We ran r²SCAN on InSnSb in P3m1 and found that its volume of the unit cell (Z = 1) is 88.26 Å³ and its volume per atom is 29.42 Å³.
We ran PET-OMat-S (machine-learned potential) on HfPtNiIn in F-43m and found that its volume of the unit cell (Z = 4) is 270.0 Å³.